Q: What does r2SCAN with HSE06 band edges give for N on C's site in CaC2 in I4/mmm (in the growth that favours it most)?
A: The formation energy ΔE$_f$ with the Fermi level at the center of the bandgap is -1.21 eV.

Task: estimate the r2SCAN with HSE06 band edges result for a F substitutional on O (F$_{\mathrm{O}}$) in La$_4$Zr$_3$O$_{12}$ in #1 (at (0.66, 0.49, 0.18) on Wyckoff site 1a, growth optimized to form this defect).
Answer: formation energy ΔE$_f$ with the Fermi level at the center of the bandgap -1.19 eV